Computed values

Q: What does r2SCAN+U give for CrCoTeO<sub>6</sub> (space group #163)?
A: The density is 5.77 g/cm^3.